Simulation summary

Q: What does r2SCAN give for PuSrGeO₅ in C2/c, monoclinic?
A: The net moment is 4.0 μB/formula unit.

Q: What does r2SCAN+rVV10 give for NbTaGe₂As₆ in P1̄, triclinic?
A: The net magnetic moment is 0.00 μB/formula unit.

Q: What does HSE06 give for the cadmium zinc oxide Cd₂ZnO₃ in Imm2, orthorhombic?
A: The total spin moment is 0.00 μB per formula unit.

Q: What does r2SCAN give for the manganese cobalt nickel germanide Mn₃Co₅NiGe₃ in Imm2, orthorhombic?
A: The net moment per formula unit is 16.01 μB.

Task: estimate the r2SCAN+rVV10 result for Si3C in P-4m2.
Answer: net moment 0.00 μB/formula unit

Task: estimate the LAK result for the lithium iron chloride LiFeCl₄ in I4̄, tetragonal (remark: another spin order may be lower).
Answer: magnetic moment 5.00 μB/formula unit

Task: estimate the r2SCAN result for Ni₃O₆H₄ in C2/m, monoclinic.
Answer: magnetic moment per formula unit 0.00 μB

Q: What does r2SCAN give for GdPd in Cmcm (remark: the magnetic order is undecided)?
A: The net moment is 7.43 μB/formula unit.